indium bismuthide [P4/nmm] / HSE06 hybrid DFT (remark: without LO-TO splitting) / highest optical phonon frequency at Γ 129 1/cm
Ba2PdZrSe5 [Cmc21] / r²SCAN+rVV10 / zz component of the Zr electric-field-gradient tensor in its principal axis system -4.97 ×10²¹ V/m² / (V_xx − V_yy)/V_zz at the Zr site 0.49 / absolute value of eQV_zz/h at the zirconium nucleus 21.2 MHz / frequency of the uppermost Zr NQR line 6.09 MHz
MoSSe [P3m1] / r2SCAN meta-GGA (remark: doubtful: it includes the strain energy of another functional's geometry) / formation energy -0.86 eV/atom
Tl4FeF6 [P4/mnc] / r²SCAN+U / energy above the convex hull 57 meV atom⁻¹ / mass density 7.45 g/cc / E_form (SOC) -1.961 eV/atom
WIr7 [Fm-3m] / r2SCAN meta-GGA / mass density 22.13 g/cc / nearest-neighbor distance averaged over all atoms 2.727 Å / lattice parameter along the a axis 7.714 Å / mean distance between the tungsten site and the 12 closest atoms 2.727 Å
Li3Nb4O12 [P1] / r2SCAN meta-GGA (remark: without LO-TO splitting) / highest optical phonon frequency at Γ 909 1/cm
La2AuO4 [Cmce] / r2SCAN meta-GGA / zz component of the La electric-field-gradient tensor in its principal axis system 7.25 ×10²¹ V/m² / (V_xx − V_yy)/V_zz at the La site 0.91 / absolute value of eQV_zz/h at the lanthanum nucleus 36.1 MHz / frequency of the uppermost La NQR line 7.05 MHz
Ra2InTaO6 [Fm-3m] / HSE06 hybrid DFT / calculated bandgap 5.65 eV
Ce2Os2Si2C [C2/m] / r2SCAN meta-GGA / cell volume per atom 18.1 Å³ per atom
Li2CuPtO4 [P2/m] / r2SCAN meta-GGA / density-of-states mass of conduction electrons 11 m₀ / electron effective density of states (Nc) at 300 K 8.6e+20 per cm³ / splitting between the lowest CB and the next like-spin CB 0.04 eV / valence-band hole effective mass 3.1 m₀ / valence-band density-of-states effective mass 4.9 m₀ / effective density of states in the valence band at 300 K 2.7e+20 per cm³
YBiO3 [R3c] / r2SCAN meta-GGA / high-frequency edge of the phonon DOS 609 1/cm / centroid of the phonon DOS 274 1/cm / first-moment Debye temperature 526 K / largest phonon DOS gap 31 1/cm / energy of zero-point lattice vibrations 51.0 meV atom⁻¹ / specific heat at constant volume at 298 K 0.303 J g⁻¹ K⁻¹
Co3PtPdNi7 [Fmmm] / r2SCAN meta-GGA / DOS near E_F (about ±0.4 eV) 1.052 states/eV per atom / spin polarization near the Fermi level -73.30 % / largest local magnetic moment (spin contribution) 2.125 μB
MgRuSbO6 [P42nm] / r2SCAN meta-GGA / energy above the convex hull 40 meV atom⁻¹ / E_coh 4.77 eV/atom / mass density 5.77 g/cc / E_form (SOC) -1.697 eV/atom
YGaI [P-3m1] / r²SCAN+rVV10 / N(E_F) including spin-orbit coupling 0.21 per eV per atom
C2H14Mn2N2O10P2 [P1] / HSE06 hybrid DFT / calculated bandgap 5.21 eV
Cd3BeSe4 [P-43m] / G0W0 with spin-orbit coupling / calculated bandgap 2.26 eV
ScTi3 [Pmmn] / vdW-DF / DOS near E_F (about ±0.4 eV) 1.287 states/eV per atom
Ti2BiS [R-3m] / r2SCAN meta-GGA / calculated bandgap 0.00 eV
RbCrI3 [C2/m] / r2SCAN meta-GGA / shortest interatomic distance 2.756 Å
W3CoB3 [Cmcm] / r2SCAN meta-GGA / formation energy -0.42 eV/atom
Ba2PdGa3 [Fmmm] / r2SCAN meta-GGA / width of the hyperbolic region 0.00 eV / average interband ε₂ between 800 and 2500 nm 28
KLaTe2 [R-3m], Te-site I / HSE06 hybrid DFT / (0/+) thermodynamic transition level above the valence band edge 2.14 eV / (0/+) thermodynamic transition level below the conduction band edge 0.06 eV
MgBe2N2 [P-3m1], (0001) face / r2SCAN meta-GGA / specific surface energy 1.46 J m⁻²
Ba2La4CuPtO10 [Cmmm] / r2SCAN meta-GGA / mean on-site interatomic force constant (IFC) for Ba 70 N/m / mean on-site interatomic force constant (IFC) for La 198 N/m / mean on-site interatomic force constant (IFC) for Cu 226 N/m / mean on-site interatomic force constant (IFC) for Pt 437 N/m / mean on-site interatomic force constant (IFC) for O 137 N/m